{"formula": "alpha-tin monoselenide", "xc": "rev-vdW-DF2", "volume of the conventional unit cell [Å³]": 219.0, "number of atoms in the cell": 8}
{"formula": "Nb3WPd4Si4", "sg": "Pm", "xc": "DFT-PBEsol", "volume of the conventional unit cell (Z = 1) [Å³]": 175.9}
{"formula": "TaNb2P3", "sg": "P-6m2", "xc": "DFT-r2SCAN", "unit-cell volume [Å³]": 95.64, "number of formula units Z": 1}
{"formula": "Li2Hg2In", "sg": "P4/mbm", "xc": "DFT-r2SCAN", "unit cell volume [Å³]": 200.0, "number of atoms in the cell": 10}
{"formula": "Ir4Mg3Si", "sg": "Fmmm", "xc": "DFT-PBEsol", "unit cell volume [Å³]": 445.6, "number of atoms in the cell": 32}
{"formula": "BaAl2As2", "sg": "P6_3/mmc", "xc": "DFT-r2SCAN", "unit cell volume [Å³]": 265.3, "number of formula units Z": 2, "volume per atom [Å³]": 26.53}
{"formula": "Zr2CN", "sg": "P3m1", "xc": "DFT-PBE", "volume of the unit cell (Z = 3) [Å³]": 151.5}
{"formula": "NaLi2MoO4", "sg": "I-42m", "xc": "DFT-PBEsol", "cell volume [Å³]": 185.0, "number of formula units Z": 2}
{"formula": "V3FeRh4", "sg": "Pmc21", "xc": "DFT-r2SCAN", "volume of the unit cell (Z = 2) [Å³]": 214.2, "volume per atom [Å³]": 13.39}
{"formula": "LuHfNbO6", "sg": "Cc", "xc": "DFT-r2SCAN", "unit cell volume [Å³]": 419.0, "number of formula units Z": 4}
{"formula": "Sn4As2Se", "sg": "Cmcm", "xc": "r²SCAN+rVV10", "unit cell volume [Å³]": 743.1, "number of formula units Z": 4}
{"formula": "Rb2Hg3Sn2S8", "sg": "P-1", "xc": "DFT-PBEsol", "conventional cell volume [Å³]": 420.7, "number of formula units Z": 1}
{"formula": "PS", "sg": "C2/m", "xc": "HSE06+D3", "unit cell volume [Å³]": 167.4, "number of formula units Z": 4}
{"formula": "beta-NiZn", "sg": "Pm-3m", "xc": "DFT-r2SCAN", "unit cell volume [Å³]": 23.12, "number of formula units Z": 1}
{"formula": "CdPbP2", "sg": "I-42d", "xc": "PET-OMat-S (machine-learned potential)", "unit cell volume (Z = 4) [Å³]": 446.2, "volume per atom [Å³]": 27.89}
{"formula": "WMoS2Te2", "sg": "Pm", "xc": "PBE+D3(BJ)", "unit cell volume [Å³]": 262.7, "number of formula units Z": 2}
{"formula": "Mg3Ti3In2", "sg": "Amm2", "xc": "DFT-r2SCAN", "conventional cell volume [Å³]": 317.4, "number of atoms in the cell": 16, "volume per atom [Å³]": 19.84}
{"formula": "rhenium", "sg": "P6_3/mmc", "xc": "DFT-PBEsol", "conventional cell volume [Å³]": 58.23, "number of atoms in the cell": 4, "volume per atom [Å³]": 14.56}
{"formula": "Ru3Al5", "sg": "P2/m", "xc": "r²SCAN+SOC", "unit cell volume [Å³]": 122.8, "number of formula units Z": 1}
{"formula": "BeZnSe2", "sg": "Pm", "xc": "DFT-r2SCAN", "cell volume [Å³]": 79.54, "number of formula units Z": 1, "volume per atom [Å³]": 19.89}
{"formula": "Pb2ZrSnO6", "sg": "P4/mmm", "xc": "DFT-PBEsol", "unit cell volume [Å³]": 137.9, "number of formula units Z": 1}
{"formula": "MoRuRhPt", "sg": "Pmmm", "xc": "DFT-PBEsol", "unit cell volume [Å³]": 56.55, "number of formula units Z": 1}
{"formula": "RbTaSI4", "sg": "C2", "xc": "DFT-r2SCAN", "conventional cell volume (14 atoms) [Å³]": 553.1}
{"formula": "CaLa2IrO6", "sg": "Pc", "xc": "DFT-r2SCAN", "volume of the unit cell [Å³]": 285.2, "number of formula units Z": 2, "volume per atom [Å³]": 14.26}